Simulation summary

trigonal WZr2S2Se4 in P3m1 / rev-vdW-DF2 / unit cell volume: 207.9 Å³ / number of atoms in the cell: 9 / volume per atom: 23.10 Å³
trigonal NbTiMoS6 in P3m1 / rev-vdW-DF2 / unit cell volume (Z = 1): 166.1 Å³
hexagonal TiCoGa in P-62m / DFT-r2SCAN / unit cell volume (Z = 3): 121.0 Å³
rock-salt CrN in Fm-3m / r2SCAN+D3 / unit cell volume: 70.32 Å³ / number of formula units Z: 4
Cs2Eu2PAs in P4mm / MACE-MPA-0 (machine-learned potential) / unit cell volume (6 atoms): 231.0 Å³
hexagonal Cu6In2BiSb in P-6m2 / DFT-r2SCAN / unit cell volume (10 atoms): 179.4 Å³ / volume per atom: 17.94 Å³
rhombohedral BaCaF4 in R-3m / CHGNet 0.3.0 (machine-learned potential) / unit cell volume (hexagonal axes): 310.7 Å³ / number of formula units Z: 3
tetragonal KPtBi in I4/mmm / r2SCAN+rVV10 / unit cell volume (Z = 4): 343.8 Å³
zinc-blende GaAs in F-43m / DFT-PBEsol / unit cell volume (Z = 4): 181.4 Å³
trigonal InGaAlSb3 in P3m1 / DFT-PBE / unit cell volume: 391.7 Å³ / number of formula units Z: 2
triclinic Rb2Si4O9 in P-1 / DFT-r2SCAN / unit cell volume (Z = 2): 564.6 Å³
orthorhombic CuFe2O4 in Imma / r2SCAN+U / unit cell volume: 597.0 Å³ / number of formula units Z: 8 / volume per atom: 10.66 Å³
ZrNi2Sn in Fm-3m / DFT-PBEsol / unit cell volume (16 atoms): 241.7 Å³ / volume per atom: 15.11 Å³
tetragonal CoPt2Pd2 in I4mm / DFT-HSE06 / unit cell volume: 146.3 Å³ / number of atoms in the cell: 10
hexagonal LaY3Se4 in P63/mmc / r2SCAN+rVV10 / unit cell volume: 396.8 Å³ / number of formula units Z: 2
rock-salt ZrC in Fm-3m / DFT-PBE / unit cell volume: 103.9 Å³ / number of atoms in the cell: 8